Formula & Symmetry & Method & Formation energy [eV/atom] \\
\hline
K$_{5}$Sr$_{2}$O$_{2}$ (potassium strontium oxide) & P4/mmm & BEEF-vdW & -1.19 \\
Hf$_{2}$Fe$_{3}$Si (hafnium iron silicide) & P6$_{3}$/mmc & DFT-r2SCAN & -0.49 \\
CeNiPuO$_{6}$ (cerium nickel plutonium oxide) & P$\bar{3}$1c & r²SCAN+U & -2.66 \\
AlIn2GaSe2S2 & Cm & rev-vdW-DF2 & -0.62 \\